| compound | symmetry | theory | remark | result |
|---|---|---|---|---|
| eta-Sn4Au | Ccce | DFT (PBE) | - | unit cell volume (Z = 4) 527.0 Å³ |
| SnHf4S8 | R-3m | r2SCAN meta-GGA | - | unit cell volume (hexagonal axes, Z = 3) 928.6 Å³ |
| Mg2AgAu | Fm-3m | optB88-vdW | - | unit cell volume 292.4 Å³; number of atoms in the cell 16; volume per atom 18.28 Å³ |
| Ag3Ca3AsP2 | P-62m | DFT (PBEsol) | - | unit cell volume (Z = 1) 176.6 Å³ |
| YAg2Zn2GaTe2O12 | I41/acd | r2SCAN meta-GGA | - | unit cell volume 2005 Å³; number of formula units Z 8 |
| Sn3GeC4 | Cm | r2SCAN meta-GGA | - | unit cell volume 337.7 Å³; number of formula units Z 2; volume per atom 21.11 Å³ |
| BiSbSe2I2 | Pmn2_1 | PBE+D3(BJ) | - | unit cell volume (12 atoms) 376.0 Å³; volume per atom 31.33 Å³ |
| PbZr2O3 | P-6m2 | MACE-MPA-0 (machine-learned potential) | doubtful: it relaxed to a cell whose proportions differ from the given one's by over 8% | unit cell volume (6 atoms) 103.2 Å³ |
| Ga2In2NP2As | Pmm2 | r2SCAN meta-GGA | - | unit cell volume 166.0 Å³; number of formula units Z 1 |
| HgNa2O2 | I4/mmm | r2SCAN meta-GGA | - | unit cell volume (10 atoms) 152.6 Å³ |
| Sr2AgIn3 | Cm | r2SCAN meta-GGA | - | unit cell volume (Z = 2) 344.2 Å³ |
| (NO)(PF6) | P1 | r2SCAN+rVV10 | - | unit cell volume (Z = 1) 101.8 Å³; volume per atom 11.31 Å³ |
| BiIn5Se | P-1 | r2SCAN+rVV10 | - | unit cell volume (28 atoms) 766.6 Å³; volume per atom 27.38 Å³ |
| Al3P2As | I-4m2 | PET-OMat-S (machine-learned potential) | - | unit cell volume 260.6 Å³; number of formula units Z 2 |
| ScRa2AsO6 | Fm-3m | r2SCAN meta-GGA | - | unit cell volume (Z = 4) 537.6 Å³ |
| Lu2BrClI4 | Pm | HSE06+D3(BJ) | - | unit cell volume 266.7 Å³; number of formula units Z 1 |
| CoCuLi2O4 | R-3m | r2SCAN+U | - | unit cell volume (hexagonal axes) 197.8 Å³; number of atoms in the cell 24 |
| YScGaN3 | P3m1 | DFT-LDA | - | unit cell volume 67.91 Å³; number of atoms in the cell 6 |
| Ga3CuAs2Te2 | P-4m2 | DFT-LDA | - | unit cell volume (8 atoms) 192.6 Å³ |
| AlGaP2 | P3m1 | GFN1-xTB (tight binding) | - | unit cell volume 87.68 Å³; number of formula units Z 1 |
| CoAu3AgCd3 | P4mm | PET-OMat-S (machine-learned potential) | - | unit cell volume 144.9 Å³; number of atoms in the cell 8; volume per atom 18.12 Å³ |
| Pb3MgTe2SSe | P1 | MACE-MPA-0 (machine-learned potential) | - | unit cell volume (8 atoms) 242.5 Å³ |
| NiCuF4 | P2_1/c | r2SCAN meta-GGA | - | unit cell volume (12 atoms) 133.6 Å³ |
| Na2Mn(SO4)2·2H2O | P2_1/c | r2SCAN+U | - | unit cell volume 394.1 Å³; number of formula units Z 2 |